r2SCAN+rVV10 run on K2NpPu2S6 [C2/m] finished: cohesive energy of the solid = 4.90 eV/atom, ρ = 5.23 g/cm³